Simulation summary

SevenNet-l3i5 (machine-learned potential) run on NaCd2InS4 [Fmm2] finished: average volume per atom = 27 Å³/atom